Computed values

| crystal | symmetry | functional | result |
|---|---|---|---|
| TiPt2S2Se4 | P3m1, No. 156 | vdW-DF2 | unit cell volume 215.6 Å³; number of atoms in the cell 9 |
| Cs2AuSn | I-4c2 | DFT (r2SCAN) | unit cell volume 2740 Å³; number of atoms in the cell 64; volume per atom 42.81 Å³ |
| Ga5As2Sb3 | Imm2, No. 44 | DFT (r2SCAN) | unit cell volume 525.9 Å³; number of formula units Z 2 |
| PbTe | P63/mmc, No. 194 | LAK | unit cell volume 152.1 Å³; number of formula units Z 2 |
| Co7Ni2 | P-31m | PET-OMat-S (machine-learned potential) | unit cell volume (9 atoms) 97.35 Å³ |
| Ti6PdAl3 | P21/m, No. 11 | DFT (r2SCAN) | unit cell volume 325.0 Å³; number of formula units Z 2 |
| LiCuS | P-6m2 | DFT (LDA) | unit cell volume 44.10 Å³; number of formula units Z 1 |
| Pb2ZrTiO6 | P4/mmm | r²SCAN+rVV10 | unit cell volume 132.7 Å³; number of atoms in the cell 10 |
| ZrAuIn | P63mc, No. 186 | DFT (PBEsol) | unit cell volume (Z = 2) 122.5 Å³; volume per atom 20.42 Å³ |
| PdAgCu | P3m1 | SevenNet-l3i5 (machine-learned potential) | unit cell volume 45.43 Å³; number of formula units Z 1 |
| Sc2ZrZnCu2Al3 | Amm2, No. 38 | DFT (PBEsol) | unit cell volume 299.0 Å³; number of atoms in the cell 18 |
| V5Ni | P2/m | DFT (r2SCAN) | unit cell volume 76.23 Å³; number of atoms in the cell 6; volume per atom 12.71 Å³ |
| MgV2O6 | P-31m, No. 162 | DFT (r2SCAN) | unit cell volume (Z = 1) 90.86 Å³ |
| CaBaTi2O6 | P4/mmm, No. 123 | PBEsol+U | unit cell volume 121.7 Å³; number of formula units Z 1 |
| MnGaAl | P42/mmc | AM05 | unit cell volume (Z = 2) 92.23 Å³ |
| Rh2ZnSi | P4/mmm | DFT (r2SCAN) | unit cell volume (4 atoms) 51.88 Å³ |
| Mg7Al8SnO8N8 | P1, No. 1 | hybrid DFT (HSE06) | unit cell volume (Z = 1) 363.8 Å³ |
| NaK2Cl3 | I4/mmm, No. 139 | TM | unit cell volume 331.9 Å³; number of atoms in the cell 12 |
| BaBi2Se4 | Imma | DFT (r2SCAN) | unit cell volume (28 atoms) 944.2 Å³ |
| Al2NP | Cm, No. 8 | DFT (r2SCAN) | unit cell volume 234.7 Å³; number of atoms in the cell 16; volume per atom 14.67 Å³ |
| WIr | Pm-3m, No. 221 | DFT (PBEsol) | unit cell volume (Z = 1) 30.41 Å³; volume per atom 15.20 Å³ |
| GeSe2O8 | C2/m, No. 12 | DFT (LDA) | unit cell volume (22 atoms) 293.2 Å³ |
| Ga3SbAs2 | I-4m2, No. 119 | DFT (PBEsol) | unit cell volume (12 atoms) 295.3 Å³ |
| Mg2Sc6O | Fm-3m, No. 225 | DFT (r2SCAN) | unit cell volume 752.7 Å³; number of atoms in the cell 36 |
| Sr2InGe | P21/m, No. 11 | DFT (r2SCAN) | unit cell volume (8 atoms) 260.5 Å³ |
| Sr2Ru2Al2B | I4/mmm, No. 139 | DFT (r2SCAN) | unit cell volume 309.5 Å³; number of atoms in the cell 14 |
| antifluorite Li2Te | Fm-3m, No. 225 | DFT (PBEsol) | unit cell volume 268.0 Å³; number of atoms in the cell 12 |
| Pb4SSeTe2 | Pm, No. 6 | DFT (LDA) | unit cell volume 246.8 Å³; number of formula units Z 1; volume per atom 30.86 Å³ |
| CaOF | C2/m, No. 12 | DFT (r2SCAN) | unit cell volume 156.7 Å³; number of formula units Z 4 |
| Ta18CdGe11 | C2, No. 5 | DFT (r2SCAN) | unit cell volume 999.0 Å³; number of formula units Z 2 |
| La4FeIr5 | C2/m, No. 12 | DFT (r2SCAN) | unit cell volume 434.6 Å³; number of atoms in the cell 20 |
| Al2PAs | P-4m2, No. 115 | DFT (PBE) | unit cell volume 88.84 Å³; number of formula units Z 1 |